Simulation summary

compound & symmetry & theory & result \\
\hline
PbGeSi4N8 & F-43m & GFN1-xTB (tight binding) & unit-cell volume 567.6 Å³; number of formula units Z 4 \\
Ca$_4$SiGeO$_8$ & Cmmm, orthorhombic & PBEsol & unit-cell volume (28 atoms) 310.3 Å³; volume per atom 11.08 Å³ \\
PaHTe$_2$ & R3m, rhombohedral & r²SCAN+rVV10 & unit-cell volume (hexagonal axes, Z = 3) 304.9 Å³ \\
Cu$_2$TiS$_3$ & Cmc2$_1$, orthorhombic & r2SCAN & unit-cell volume 445.4 Å³; number of formula units Z 4 \\